Calculated properties

- tetragonal Pd-Au-Bi compound Pd$_{5}$AuBi (P4/mmm, tetragonal): r2SCAN Drude plasma frequency 5.37 eV, Fermi velocity v$_{F}$ (rms) 5.93 ×10⁵ m/s, ρ$_{0}$ × λ 11.7 ×10⁻¹⁶ Ω m², plasma frequency along the direction where it is lowest 5.06 eV, largest principal plasma frequency 5.95 eV, resistivity–mean free path product along the best axis 10.1 ×10⁻¹⁶ Ω m²
- Sc5TiNi6 (Immm): r2SCAN Drude plasma frequency 4.97 eV, Fermi velocity v$_{F}$ (rms) 4.47 ×10⁵ m/s, ρ$_{0}$ × λ 9.37 ×10⁻¹⁶ Ω m², plasma frequency along the direction where it is lowest 4.41 eV, largest principal plasma frequency 5.35 eV, resistivity–mean free path product along the best axis 8.15 ×10⁻¹⁶ Ω m²
- HfTiGe (P-62m): r2SCAN Drude plasma frequency 2.73 eV, Fermi velocity v$_{F}$ (rms) 3.40 ×10⁵ m/s, ρ$_{0}$ × λ 23.0 ×10⁻¹⁶ Ω m², plasma frequency along the direction where it is lowest 1.76 eV, largest principal plasma frequency 4.03 eV, resistivity–mean free path product along the best axis 10.4 ×10⁻¹⁶ Ω m²
- monoclinic Fr$_{2}$Al$_{2}$Sb$_{3}$ (francium aluminum antimonide) (C2/m, monoclinic): r²SCAN+rVV10 Drude plasma frequency 1.59 eV, Fermi velocity v$_{F}$ (rms) 4.04 ×10⁵ m/s, ρ$_{0}$ × λ 84.0 ×10⁻¹⁶ Ω m², plasma frequency along the direction where it is lowest 0.31 eV, largest principal plasma frequency 2.67 eV, resistivity–mean free path product along the best axis 30.7 ×10⁻¹⁶ Ω m²
- hexagonal Gd-Rh-Al compound Gd$_{2}$RhAl$_{3}$ (P6$_{3}$/mmc, hexagonal): r2SCAN Drude plasma frequency 2.25 eV, Fermi velocity v$_{F}$ (rms) 3.26 ×10⁵ m/s, ρ$_{0}$ × λ 35.1 ×10⁻¹⁶ Ω m², plasma frequency along the direction where it is lowest 1.78 eV, largest principal plasma frequency 2.97 eV, resistivity–mean free path product along the best axis 22.1 ×10⁻¹⁶ Ω m²
- rhombohedral Hf-Ni-Zn compound Hf$_{2}$Ni$_{3}$Zn$_{2}$ (R$\bar{3}$m, rhombohedral): r2SCAN Drude plasma frequency 3.20 eV, Fermi velocity v$_{F}$ (rms) 3.67 ×10⁵ m/s, ρ$_{0}$ × λ 19.0 ×10⁻¹⁶ Ω m², plasma frequency along the direction where it is lowest 2.90 eV, largest principal plasma frequency 3.74 eV, resistivity–mean free path product along the best axis 13.2 ×10⁻¹⁶ Ω m²
- CaV2Ir2 (I4/mmm): r2SCAN Drude plasma frequency 2.57 eV, Fermi velocity v$_{F}$ (rms) 2.81 ×10⁵ m/s, ρ$_{0}$ × λ 22.6 ×10⁻¹⁶ Ω m², plasma frequency along the direction where it is lowest 2.52 eV, largest principal plasma frequency 2.67 eV, resistivity–mean free path product along the best axis 18.1 ×10⁻¹⁶ Ω m²
- tetragonal Zr$_{5}$GeSb$_{2}$ (I4/mcm, tetragonal): r2SCAN Drude plasma frequency 2.77 eV, Fermi velocity v$_{F}$ (rms) 3.33 ×10⁵ m/s, ρ$_{0}$ × λ 23.1 ×10⁻¹⁶ Ω m², plasma frequency along the direction where it is lowest 2.15 eV, largest principal plasma frequency 3.71 eV, resistivity–mean free path product along the best axis 14.2 ×10⁻¹⁶ Ω m²
- monoclinic BaAgSn$_{2}$S$_{6}$ (barium silver tin sulfide) (C2/c, monoclinic): r²SCAN+rVV10 Drude plasma frequency 0.97 eV, Fermi velocity v$_{F}$ (rms) 1.71 ×10⁵ m/s, ρ$_{0}$ × λ 95.0 ×10⁻¹⁶ Ω m², plasma frequency along the direction where it is lowest 0.80 eV, largest principal plasma frequency 1.19 eV, resistivity–mean free path product along the best axis 66.2 ×10⁻¹⁶ Ω m²
- triclinic C$_{18}$H$_{16}$IS$_{8}$ (P$\bar{1}$, triclinic): r²SCAN+rVV10 Drude plasma frequency 0.81 eV, Fermi velocity v$_{F}$ (rms) 1.58 ×10⁵ m/s, ρ$_{0}$ × λ 126 ×10⁻¹⁶ Ω m², plasma frequency along the direction where it is lowest 0.05 eV, largest principal plasma frequency 1.19 eV, resistivity–mean free path product along the best axis 63.6 ×10⁻¹⁶ Ω m²
- tetragonal Ca$_{2}$Rh$_{3}$AlSi$_{4}$ (calcium rhodium aluminum silicide) (P$\bar{4}$m2, tetragonal): r2SCAN Drude plasma frequency 4.63 eV, Fermi velocity v$_{F}$ (rms) 5.24 ×10⁵ m/s, ρ$_{0}$ × λ 12.6 ×10⁻¹⁶ Ω m², plasma frequency along the direction where it is lowest 2.63 eV, largest principal plasma frequency 5.35 eV, resistivity–mean free path product along the best axis 9.47 ×10⁻¹⁶ Ω m²
- orthorhombic La$_{2}$PtCuSi$_{4}$ (lanthanum platinum copper silicide) (Amm2, orthorhombic): r2SCAN Drude plasma frequency 3.37 eV, Fermi velocity v$_{F}$ (rms) 5.88 ×10⁵ m/s, ρ$_{0}$ × λ 27.1 ×10⁻¹⁶ Ω m², plasma frequency along the direction where it is lowest 3.12 eV, largest principal plasma frequency 3.54 eV, resistivity–mean free path product along the best axis 25.1 ×10⁻¹⁶ Ω m²
- orthorhombic Yb-Au compound YbAu (Pnma, orthorhombic): r2SCAN Drude plasma frequency 3.21 eV, Fermi velocity v$_{F}$ (rms) 3.56 ×10⁵ m/s, ρ$_{0}$ × λ 17.9 ×10⁻¹⁶ Ω m², plasma frequency along the direction where it is lowest 2.76 eV, largest principal plasma frequency 3.60 eV, resistivity–mean free path product along the best axis 14.2 ×10⁻¹⁶ Ω m²
- tetragonal Ca-Sc compound CaSc$_{2}$ (P4/nmm, tetragonal): r2SCAN Drude plasma frequency 1.82 eV, Fermi velocity v$_{F}$ (rms) 2.04 ×10⁵ m/s, ρ$_{0}$ × λ 33.2 ×10⁻¹⁶ Ω m², plasma frequency along the direction where it is lowest 1.31 eV, largest principal plasma frequency 2.03 eV, resistivity–mean free path product along the best axis 26.0 ×10⁻¹⁶ Ω m²
- BaSrCa2Pd (P4/mmm): r2SCAN Drude plasma frequency 2.88 eV, Fermi velocity v$_{F}$ (rms) 4.59 ×10⁵ m/s, ρ$_{0}$ × λ 28.7 ×10⁻¹⁶ Ω m², plasma frequency along the direction where it is lowest 2.87 eV, largest principal plasma frequency 2.89 eV, resistivity–mean free path product along the best axis 27.5 ×10⁻¹⁶ Ω m²
- rhombohedral Fe-Ir compound Fe$_{3}$Ir (R$\bar{3}$m, rhombohedral): r2SCAN Drude plasma frequency 5.57 eV, Fermi velocity v$_{F}$ (rms) 6.31 ×10⁵ m/s, ρ$_{0}$ × λ 11.2 ×10⁻¹⁶ Ω m², plasma frequency along the direction where it is lowest 5.23 eV, largest principal plasma frequency 6.20 eV, resistivity–mean free path product along the best axis 8.47 ×10⁻¹⁶ Ω m²